Simulation summary

r2SCAN meta-GGA gives Ba3ScRhBi4 (space group I2_12_12_1) a magnetic moment per formula unit of 0.00 μB. r2SCAN+rVV10 predicts that Sr2MnAs2 (space group Ibam) has a magnetic moment per formula unit of 0.00 μB. r2SCAN meta-GGA gives AgAl4 (space group R-3m) a magnetic moment per formula unit of 0.00 μB. DFT (PBEsol) gives IrNi5 (space group C2/m) a magnetic moment per formula unit of 3.02 μB. r2SCAN+rVV10 predicts that Hf2Si3Bi2 (space group P1) has a magnetic moment per formula unit of 0.00 μB. r2SCAN+rVV10 predicts that ZrVAt6 (space group P-31m) has a magnetic moment per formula unit of 0.00 μB. r2SCAN meta-GGA gives ScHfFe4 (space group P6_3mc) a magnetic moment per formula unit of 7.11 μB. r2SCAN meta-GGA gives LiMgPt (space group F-43m) a magnetic moment per formula unit of 0.00 μB.